DFT results

| formula | symmetry | case | theory | result |
|---|---|---|---|---|
| Ti2CaO5 | Pmmn, #59 | substitutional sodium impurity at the calcium site (Na_{Ca}) | r2SCAN, against HSE06's band edges | defect's acceptor level, above the valence-band top 1.14 eV; defect's deepest level, from the nearer band edge 1.14 eV |
| Hf3Ni3Zn2 | P63/mcm | - | DFT (r2SCAN) | energy of the cheapest swap of two unlike atoms 0.95 eV |